{"compound": "CaRhGa2", "space_group": "Cmcm", "method": "DFT (r2SCAN)", "average Bader volume of Ca [Å^3]": 13.8, "average Bader volume of Rh [Å^3]": 22.8, "average Bader volume of Ga [Å^3]": 19.7}
{"compound": "La3Pd4Zn2", "space_group": "C2/m", "method": "DFT (r2SCAN)", "average Bader volume of La [Å^3]": 22.1, "average Bader volume of Pd [Å^3]": 24.6, "average Bader volume of Zn [Å^3]": 17.4}
{"compound": "Y2RhZn", "space_group": "P21/m", "method": "DFT (r2SCAN)", "average Bader volume of Y [Å^3]": 17.1, "average Bader volume of Rh [Å^3]": 30.6, "average Bader volume of Zn [Å^3]": 24.1}
{"compound": "BaPt4B", "space_group": "Pnma", "method": "DFT (r2SCAN)", "average Bader volume of Ba [Å^3]": 22.0, "average Bader volume of Pt [Å^3]": 19.2, "average Bader volume of B [Å^3]": 6.1}
{"compound": "Ti4C3N", "space_group": "R-3m", "method": "DFT (r2SCAN)", "average Bader volume of Ti [Å^3]": 7.7, "average Bader volume of C [Å^3]": 12.4, "average Bader volume of N [Å^3]": 11.8}
{"compound": "Ca2HgUS6", "space_group": "R3", "method": "r2SCAN+rVV10", "average Bader volume of Ca [Å^3]": 13.5, "average Bader volume of Hg [Å^3]": 25.7, "average Bader volume of U [Å^3]": 17.4, "average Bader volume of S [Å^3]": 30.9}
{"compound": "Ba8PdPt2Au", "space_group": "P2/m", "method": "DFT (r2SCAN)", "average Bader volume of Ba [Å^3]": 42.7, "average Bader volume of Pd [Å^3]": 49.2, "average Bader volume of Pt [Å^3]": 49.5, "average Bader volume of Au [Å^3]": 54.1}
{"compound": "FrCo3O6", "space_group": "C2/m", "method": "r2SCAN+U", "average Bader volume of Fr [Å^3]": 43.8, "average Bader volume of Co [Å^3]": 6.9, "average Bader volume of O [Å^3]": 12.9}
{"compound": "Co2NiRh3", "space_group": "Cmmm", "method": "DFT (r2SCAN)", "average Bader volume of Co [Å^3]": 10.4, "average Bader volume of Ni [Å^3]": 10.6, "average Bader volume of Rh [Å^3]": 14.8}
{"compound": "sodium ferrate(IV) (Na4FeO4)", "space_group": "P-1", "method": "r2SCAN+U", "average Bader volume of Na [Å^3]": 8.7, "average Bader volume of Fe [Å^3]": 9.6, "average Bader volume of O [Å^3]": 18.6}
{"compound": "PdSe6Br2", "space_group": "P-1", "method": "r2SCAN+rVV10", "average Bader volume of Pd [Å^3]": 19.1, "average Bader volume of Se [Å^3]": 26.2, "average Bader volume of Br [Å^3]": 31.8}
{"compound": "Na2TlCeI6", "space_group": "R3", "method": "r2SCAN+U", "average Bader volume of Na [Å^3]": 10.6, "average Bader volume of Tl [Å^3]": 34.6, "average Bader volume of Ce [Å^3]": 22.8, "average Bader volume of I [Å^3]": 57.0}
{"compound": "NaBa3Gd3Si6O20", "space_group": "Ama2", "method": "DFT (r2SCAN)", "average Bader volume of Na [Å^3]": 9.5, "average Bader volume of Ba [Å^3]": 24.8, "average Bader volume of Gd [Å^3]": 14.5, "average Bader volume of Si [Å^3]": 2.8, "average Bader volume of O [Å^3]": 16.8}
{"compound": "La3Al5O12", "space_group": "Ia-3d", "method": "DFT (r2SCAN)", "average Bader volume of La [Å^3]": 17.1, "average Bader volume of Al [Å^3]": 3.5, "average Bader volume of O [Å^3]": 14.1}
{"compound": "La2Cu3Ga5", "space_group": "P-4m2", "method": "DFT (r2SCAN)", "average Bader volume of La [Å^3]": 22.4, "average Bader volume of Cu [Å^3]": 16.2, "average Bader volume of Ga [Å^3]": 19.1}
{"compound": "Zr2RhGa8", "space_group": "P4/mmm", "method": "DFT (r2SCAN)", "average Bader volume of Zr [Å^3]": 14.9, "average Bader volume of Rh [Å^3]": 18.8, "average Bader volume of Ga [Å^3]": 17.2}